Computed values

CuAl in Pm-3m by PET-OMat-S (machine-learned potential) => volume of the unit cell (Z = 1) 26.36 Å³
Ti2N2O in Cmc21 by r²SCAN => unit cell volume 328.6 Å³, number of formula units Z 4
Ca₃SnTi₂O₉ in Cmmm, No. 65 by MACE-MPA-0 (machine-learned potential) => unit cell volume (Z = 2) 369.8 Å³
Li₂CuSbS₄ in Pc, No. 7 by CHGNet 0.3.0 (machine-learned potential) => conventional cell volume 341.7 Å³, number of formula units Z 2
GaAl2BN4 in Ama2 by PBE => unit-cell volume 306.4 Å³, number of formula units Z 4
L12-ordered CoPt₃ by PBEsol => unit cell volume 56.05 Å³, number of atoms in the cell 4, volume per atom 14.01 Å³
Ti3NbN4 in Pm-3m by r²SCAN => unit cell volume (Z = 1) 78.64 Å³
SbF₃ (antimony(III) fluoride) in Cmcm, No. 63 by HSE06+D3 => volume of the conventional unit cell (Z = 4) 235.1 Å³, volume per atom 14.70 Å³
Mg₂Y₃Sc in P4/mmm, No. 123 by r²SCAN => unit-cell volume 169.6 Å³, number of formula units Z 1
Al₂RuCu in Fm3̄m, No. 225 by PBEsol => cell volume V (16 atoms) 208.1 Å³, volume per atom 13.01 Å³
SnS2 in I-42d by SevenNet-0 (machine-learned potential) (remark: doubtful: it relaxed to a cell whose proportions differ from the given one's by over 8%) => conventional cell volume (12 atoms) 368.0 Å³
Cu₂GaBS₄ in I4̄, No. 82 by r2SCAN+rVV10 => conventional cell volume 257.3 Å³, number of atoms in the cell 16, volume per atom 16.08 Å³
NiCuAl2 in P3m1 by SevenNet-0 (machine-learned potential) => unit cell volume 54.13 Å³, number of atoms in the cell 4
spinel zinc gallate by HSE06 => unit-cell volume 579.2 Å³, number of atoms in the cell 56
Ba₂V₂Te₂O₁₁ in P2₁/m, No. 11 by RPBE => volume of the unit cell (Z = 2) 623.9 Å³
In₄Sb₃N in P4̄3m, No. 215 by PBE => conventional cell volume (8 atoms) 242.0 Å³
gamma-magnesium hydride by r2SCAN+rVV10 => unit cell volume (12 atoms) 117.8 Å³
K4EuMgTe4 in I222 by PBE => volume of the conventional unit cell 851.8 Å³, number of formula units Z 2
ScPd₄ZnGa₂ in Immm, No. 71 by r²SCAN => unit-cell volume 484.0 Å³, number of formula units Z 4
Si₂CGe in P6̄m2, No. 187 by GFN1-xTB (tight binding) => conventional cell volume 99.62 Å³, number of atoms in the cell 4
CTe₂ (carbon ditelluride) in Pbcn, No. 60 by LDA => unit cell volume 349.0 Å³, number of formula units Z 4
BaPdS₂ in Cmcm, No. 63 by r2SCAN+rVV10 => cell volume V (Z = 4) 405.0 Å³
EuGa2Te4 in Cccm by r2SCAN+rVV10 => unit cell volume (28 atoms) 892.6 Å³, volume per atom 31.88 Å³
AgVF₆ in R3̄, No. 148 by PET-MAD-S 1.6+D3(BJ) (machine-learned potential) => unit cell volume (hexagonal axes, Z = 3) 321.6 Å³
HfTa₂Ge₂ in P4/mbm, No. 127 by PET-OMat-S (machine-learned potential) => cell volume V 173.9 Å³, number of formula units Z 2, volume per atom 17.39 Å³
BaMg₁₅C₈ in F4̄3m, No. 216 by r2SCANh => cell volume V 1383 Å³, number of atoms in the cell 96
Mg2Zn3S3O2 in P1 by r2SCANh => cell volume V (10 atoms) 164.4 Å³
Sr₂MoTiO₆ in P4/mmm, No. 123 by PET-OMat-S (machine-learned potential) => unit cell volume 128.4 Å³, number of formula units Z 1, volume per atom 12.84 Å³
AuNiF₆ in P3, No. 143 by r²SCAN => unit cell volume 301.0 Å³, number of formula units Z 3
EuCuGe3 in I4mm by MACE-MPA-0 (machine-learned potential) => unit-cell volume 201.1 Å³, number of atoms in the cell 10
BaAuSi in P6̄m2, No. 187 by PBE => unit-cell volume 82.62 Å³, number of atoms in the cell 3
Mn₄As₃ in I4̄m2, No. 119 by r²SCAN => cell volume (Z = 2) 248.6 Å³